CoIrTi₂Y in #107 by r2SCAN => ħω_p 3.15 eV, root-mean-square Fermi velocity 3.20 ×10⁵ m/s, product of electrical resistivity ρ and carrier mean free path λ 16.7 ×10⁻¹⁶ Ω m², plasma frequency along the direction where it is lowest 3.05 eV, largest principal plasma frequency 3.34 eV, resistivity scaling figure of merit ρλ for the best axis 14.4 ×10⁻¹⁶ Ω m²
Cu2O(SeO3) in P21/c by r²SCAN shifted to the HSE06 gap => E_onset (direct absorption, α = 1/μm) 3.58 eV, theoretical E_onset − Eg 0.12 eV, E_onset (direct absorption, α = 10/μm) 3.85 eV, coefficient of direct absorption for 589 nm light 0.00 per μm, ideal solar conversion efficiency of a 0.5 micron thick PV cell without phonon-assisted absorption 0.9 %
Ge, Al(Ge)–Sb(Ge) pair by r2SCAN => binding energy of the complex (positive means attraction) for Al(Ge)⁻¹ + Sb(Ge)⁺¹ → (Al(Ge)-Sb(Ge))⁰ 0.41 eV
rock-salt HfN in #225, dilute limit of Al doping by r2SCAN (remark: it replaces Hf) => heat of solution ΔH_sol at the solubility limit 1.50 eV, solute relaxation volume -5.1 Å³ per solute atom
CaCd₂Sr in #38 by r2SCAN => electron-phonon coupling strength λ 0.450, electronic mean free path ℓ at 300 K 5.624 nm
Cl₆KRuTl₂ in #59 by r²SCAN+rVV10 => net spin moment 0.0 μB/atom
Al₄CuPd₂ in #123 by r2SCAN => rigidity modulus 52.8 GPa, Young modulus 141 GPa, Poisson's ratio 0.33, ρ_calc 6.03 g cm⁻³, bulk modulus B 138 GPa, universal anisotropic index 1.3
IrSn₆Sr₂ in #38 by r2SCAN => volume 29 A^3/atom
BaF₇Mo in #14 by r²SCAN+U => magnitude of e²qQ/h at the Mo site 7.73 MHz, position of the highest-frequency peak in the molybdenum NQR spectrum 2.27 MHz
Sb2S6O21 in P-1, (001) surface, ending in O over O and S, from the bulk band edges by r²SCAN+rVV10 => VBM depth below vacuum 9.2 eV
As₃MgRh₆Si in #187, V(As)⁰ defect, supercell size: 33 atoms, reference: pure elements by PET-MAD-S 1.6 (machine-learned potential) => energy of formation 2.7 eV
Ag₃SSe₃V in #160, F(S) defect by r²SCAN+rVV10 with HSE06 band edges => number of unpaired electrons per defect of charge +1 0.00, number of unpaired electrons per defect of charge 0 1, number of unpaired electrons per defect of charge -1 0.00
RuCo4Cu3 in Pmmm by MACE-MPA-0 (machine-learned potential) => volume 12 A^3/atom
Na3Ag2AuF6 in C2/m by HSE06 => theoretical direct gap Eg,dir 3.587 eV
CaCuNi₂ in #160 by r2SCAN => average partial charge on calcium by Bader partitioning 1.39 e, average partial charge on nickel by Bader partitioning -0.48 e, average partial charge on copper by Bader partitioning -0.43 e
Co₂LaSi₄Y in #38 by r2SCAN => logarithmic volume derivative of the magnetic moment 17.7, bulk modulus B 117 GPa